Computed values

hybrid DFT (HSE06) gives SrGa2Bi in P4/mmm a computed bandgap of 0.0 eV. HSEsol gives BaSm2CuO5 in Pnma (remark: 4f levels left out) a computed bandgap of 3.6 eV. r2SCAN+rVV10 gives KAgReCl6 in P-31c a number of electrons in occupied 3p states per Cl atom of 5.5 and a centre of gravity of the occupied Cl 3p states with respect to the top of the valence band of -3.01 eV. r2SCAN with HSE06 band edges predicts that Ta-site Ti (Ti_Ta) in M-yttrium orthotantalate (remark: further charges may be stable) has an unpaired-spin count for q = +2 of 1, an unpaired-spin count for q = 0 of 1, an unpaired-spin count for q = -1 of 0.00 and an unpaired-spin count for q = -2 of 1. r2SCAN+rVV10 gives Sc2GeBr2 in R-3m (at 600 K) a single-grain lattice thermal conductivity κ_l (a axis, 100 nm grain) of 3.5 W m⁻¹ K⁻¹, a lattice thermal conductivity κ_L of an individual 100 nm crystallite along the b axis of 3.5 W m⁻¹ K⁻¹ and a lattice contribution to the thermal conductivity along c within one grain of size 100 nm of 0.38 W m⁻¹ K⁻¹. DD-RSH-CAM gives interstitial H (H_i) in β-distrontium silicate a (+1/-1) thermodynamic transition level above the valence band edge of 5.74 eV and a (+1/-1) thermodynamic transition level below the conduction band edge of 2.55 eV. r2SCAN+rVV10 gives LaAuTe2 in Pm a number of electrons in occupied 5d states per La atom of 1.9, a number of electrons in occupied 4f states per La atom of 0.2, a centre of gravity of the occupied La 4f states with respect to the top of the valence band of -1.61 eV, a number of electrons in occupied 5d states per Au atom of 9.7, a centre of gravity of the occupied Au 5d states with respect to the top of the valence band of -4.57 eV and a number of electrons in occupied 5s states per Te atom of 1.8. DFT (r2SCAN) predicts that YAu4Zn6 in P-6m2 has an absorption cross section per unit volume of a small sphere in water from 400 to 700 nm of 17 μm²/μm³ and an absorption cross section per unit volume of a small sphere in water from 700 to 1350 nm of 2.9 μm²/μm³.